First-principles data

- ScTi3Co8 (R3m): PBEsol unit-cell volume (hexagonal axes) 431.3 Å³, number of atoms in the cell 36